First-principles data

Mo(110) coating on HfSiO4(101) by r2SCAN+rVV10 (remark: this method failed a lab check: a work of adhesion's change between two substrates) => interfacial cleavage energy 1.73 J/m^2, effective work of adhesion min(W_sep, 2γ_metal) 1.73 J/m^2, contact angle θ 119 °